[DFT (r2SCAN)] VNi3Zn2 intermetallic (P4/mmm): nearest neighbours (Ni–Zn) = 2.50 Å, nearest neighbours (V–Ni) = 2.53 Å
[r²SCAN+rVV10] HgCd2Se3 (mercury cadmium selenide) (Cc): isochoric specific heat at 298 K = 0.218 J/(g K)
[DFT (r2SCAN)] NiAs-type platinum monobismuthide (P6_3/mmc): reflectance (450 nm) = 59 %, reflectance (550 nm) = 68 %, reflectance (633 nm) = 71 %, reflectance (650 nm) = 71 %
[DFT (r2SCAN)] Cu5Ge2 (R-3m): plasma frequency = 7.51 eV, rms Fermi velocity = 9.77 ×10⁵ m/s, resistivity times mean free path = 8.66 ×10⁻¹⁶ Ω m², lowest plasma frequency = 7.07 eV, highest plasma frequency = 7.73 eV, resistivity times mean free path along best axis = 8.23 ×10⁻¹⁶ Ω m²
[DFT (r2SCAN)] Ba2AmTeO6 (R-3): volume = 16.2 Å³/atom
[r²SCAN+rVV10] amorphous As16Se48S26Te10 (remark: a learned potential made the glass): density = 3.962 g/cm³, Young's modulus = 12.589 GPa, mean coordination = 2.184, mean bond length = 2.366 Å, formation energy = 0.052 eV/atom
[r²SCAN + SOC] MnRu4Al3 (Pmmm): spin magnetisation = 0.30 T
[r²SCAN+U+rVV10] Rb3PbMn2Br9 (rubidium lead manganese bromide) (P-3m1): largest spin moment within a sphere = 4.51 μB